First-principles data

Q: What does r²SCAN give for La₅Pd₂O₁₂ in C2/m, no. 12?
A: The vibrational free energy F_vib at T = 50 K is 56 meV per atom, the vibrational free energy F_vib at T = 100 K is 54 meV per atom, the vibrational free energy F_vib at T = 200 K is 43 meV per atom, the vibrational free energy F_vib at T = 298 K is 24 meV per atom, the vibrational free energy F_vib at T = 600 K is -72 meV per atom and the vibrational free energy F_vib at T = 1000 K is -256 meV per atom.

Task: estimate the MGGAC result for Rb₂PdH₆ in Fm-3m, no. 225 ((001) plane strained biaxially by +0.5%) (remark: doubtful).
Answer: electron effective mass m* 0.72 m₀